DFT results

Compound  Space group  Case  Functional  Median free path of the heat carriers [nm]  v_median of heat-carrying phonons [km/s]  Thermal-conductivity-weighted median phonon lifetime [ps]
trigonal InSiSe3  P-31m  T = 600 K  r2SCAN+rVV10  24  2.4  9.7
Ba2MgBiSb  Cmc21  at 300 K  r2SCAN+rVV10  29  1.4  17
monoclinic MnPS3  C2/m  T = 600 K  r2SCAN+rVV10  24  3.2  7.8
TiO2-II  Pbcn  at 300 K  r2SCAN  21  4.1  4.1
orthorhombic Sr3AlSb3  Cmce  T = 300 K  r2SCAN+rVV10  31  1.9  14
orthorhombic LaYSe3  Pnma  T = 600 K  r2SCAN+rVV10  6.9  2.2  2.8
marcasite-type OsSb2  -  T = 300 K  r2SCAN  63  2.2  30
rhombohedral Rb2Nb6VCl18  R-3  T = 300 K  r2SCAN+U  40  2.0  16
wurtzite BeS  P63mc  T = 300 K  r2SCAN  150  4.8  28
Ba5Zn2(BO3)4F2  C2/c  at 300 K  r2SCAN  14  2.1  6.6
rhombohedral Mn3PSe8  R-3m  T = 300 K  r2SCAN+rVV10  79  2.4  25
cubic CoSbS  P213  T = 600 K  r2SCAN  36  3.1  11
monoclinic CuSc2B4O10  P21/c  T = 300 K  r2SCAN  37  4.5  8.4
tetragonal Ga2Se3  I41md  T = 300 K  r2SCAN+rVV10  86  1.8  46
Fe3Ge  Pm-3m  at 300 K  r2SCAN  10  2.6  4.2
rhombohedral MgCrF6  R-3  T = 300 K  r2SCAN+U  18  3.0  5.3
tetragonal Cu6TaNbS8  P-4m2  T = 600 K  r2SCAN  23  2.1  8.8
orthorhombic AgScZrS4  Imma  T = 600 K  r2SCAN  16  2.1  6.0
monoclinic PdSiSe3  C2/m  T = 600 K  r2SCAN+rVV10  18  2.1  8.2
hexagonal Mn2Ge  P63/mmc  T = 300 K  r2SCAN  7.3  2.4  3.1
tetragonal NaMnP  P4/nmm  T = 300 K  r2SCAN  28  2.9  9.0
monoclinic BaSi7N10  Pc  T = 600 K  r2SCAN  4.3  2.5  1.8
monoclinic CuAl2O4  Cm  T = 300 K  r2SCAN  24  3.8  6.4
spodiosite-type Ca2(PO4)Cl  -  T = 300 K  r2SCAN  8.9  2.8  3.1